[GGA-PBE] Ni₂SrGe₂ (#139): unit cell volume (10 atoms) = 181.6 Å³